Computed values

We ran PET-OMAD-S (machine-learned potential) on Mg2Be2SSe3 (space group P3m1) and found that its cell volume V is 163.7 Å³ and its number of formula units Z is 1.
When Si2GeSn (space group P3m1) is calculated with PET-MAD-S 1.6 (machine-learned potential), the cell volume V is 97.46 Å³ and the number of atoms in the cell is 4.
When Zr2SnN4 (space group Fd-3m) is calculated with r²SCAN, the cell volume V (56 atoms) is 759.4 Å³.
We ran r²SCAN on KBCF6 (space group P21/c) and found that its cell volume V (36 atoms) is 476.3 Å³ and its volume per atom is 13.23 Å³.
We ran HSE06 on NaHf2N3 (space group Cmcm) and found that its cell volume V (24 atoms) is 348.7 Å³.
We ran GGA-PBEsol on Mg3Hf2ZrNi6 (space group Immm) and found that its cell volume V is 349.1 Å³ and its number of formula units Z is 2.
When Sc4Sb3S (space group Cmmm) is calculated with GGA-PBEsol, the cell volume V is 361.4 Å³ and the number of atoms in the cell is 16.
We ran SevenNet-l3i5 (machine-learned potential) on TmCd3 (space group Pm-3m) and found that its cell volume V (Z = 1) is 94.47 Å³.